DFT results

Within r2SCAN+rVV10, AlGeSe3 (P-31m) (at a temperature of 300 K) is found to have a frequency ω at which the normalized cumulative κ_L reaches 50% of 46 1/cm and a frequency ω at which the normalized cumulative κ_L reaches 90% of 87 1/cm. Tb2Cu(SO4)2(OH)4 (P21/c) (at a temperature of 300 K) was studied in DFT (r2SCAN), where its frequency ω at which the normalized cumulative κ_L reaches 90% equals 111 1/cm. CaCl2-type calcium bromide (Pnnm) (at a temperature of 300 K) was studied in r2SCAN+rVV10, where its frequency ω at which the normalized cumulative κ_L reaches 50% equals 48 1/cm and its frequency ω at which the normalized cumulative κ_L reaches 90% equals 132 1/cm. CrSe2 (R3m) (at 600 K) was studied in r2SCAN+rVV10, where its frequency ω at which the normalized cumulative κ_L reaches 50% equals 68 1/cm and its frequency ω at which the normalized cumulative κ_L reaches 90% equals 115 1/cm. Within DFT (r2SCAN), D022 Pd3In (at a temperature of 600 K) is found to have a frequency ω at which the normalized cumulative κ_L reaches 50% of 85 1/cm and a frequency ω at which the normalized cumulative κ_L reaches 90% of 148 1/cm. Within r2SCAN+U, MnInCr2O6 (P1) (at a temperature of 600 K) is found to have a frequency ω at which the normalized cumulative κ_L reaches 50% of 70 1/cm and a frequency ω at which the normalized cumulative κ_L reaches 90% of 245 1/cm. Na2Cu2TeO6 (C2/m) (at a temperature of 600 K) was studied in DFT (r2SCAN), where its frequency ω at which the normalized cumulative κ_L reaches 50% equals 73 1/cm and its frequency ω at which the normalized cumulative κ_L reaches 90% equals 222 1/cm. Sr2YOsO6 (P21/c) (at 300 K) was studied in DFT (r2SCAN), where its frequency ω at which the normalized cumulative κ_L reaches 50% equals 60 1/cm and its frequency ω at which the normalized cumulative κ_L reaches 90% equals 149 1/cm. Within DFT (r2SCAN), Ag4MnGe2S7 (Cc) (at a temperature of 300 K) is found to have a frequency ω at which the normalized cumulative κ_L reaches 50% of 20 1/cm and a frequency ω at which the normalized cumulative κ_L reaches 90% of 102 1/cm. YAcO2Se (P4mm) (at a temperature of 300 K) was studied in DFT (r2SCAN), where its frequency ω at which the normalized cumulative κ_L reaches 50% equals 48 1/cm and its frequency ω at which the normalized cumulative κ_L reaches 90% equals 168 1/cm. Within r2SCAN+U, AlMoO3 (P21/m) (at a temperature of 300 K) is found to have a frequency ω at which the normalized cumulative κ_L reaches 50% of 76 1/cm and a frequency ω at which the normalized cumulative κ_L reaches 90% of 200 1/cm. Within DFT (r2SCAN), SrNb8O14 (Pbam) (at a temperature of 300 K) is found to have a frequency ω at which the normalized cumulative κ_L reaches 50% of 64 1/cm and a frequency ω at which the normalized cumulative κ_L reaches 90% of 212 1/cm. CaVF4 (I41md) (at a temperature of 300 K) was studied in r2SCAN+U, where its frequency ω at which the normalized cumulative κ_L reaches 50% equals 74 1/cm and its frequency ω at which the normalized cumulative κ_L reaches 90% equals 209 1/cm. tantalum arsenide (I41md) (at a temperature of 300 K) was studied in DFT (r2SCAN), where its frequency ω at which the normalized cumulative κ_L reaches 50% equals 72 1/cm and its frequency ω at which the normalized cumulative κ_L reaches 90% equals 133 1/cm. GaAl3N4 (Pmn21) (at a temperature of 300 K) was studied in DFT (r2SCAN), where its frequency ω at which the normalized cumulative κ_L reaches 50% equals 100 1/cm and its frequency ω at which the normalized cumulative κ_L reaches 90% equals 283 1/cm. SrCa2N2 (P-3m1) (at a temperature of 300 K) was studied in DFT (r2SCAN), where its frequency ω at which the normalized cumulative κ_L reaches 50% equals 83 1/cm and its frequency ω at which the normalized cumulative κ_L reaches 90% equals 318 1/cm.